{"compound": "TaWMo2C4", "space_group": "#156", "method": "GGA-PBEsol", "volume of the unit cell (8 atoms) [Å³]": 83.65}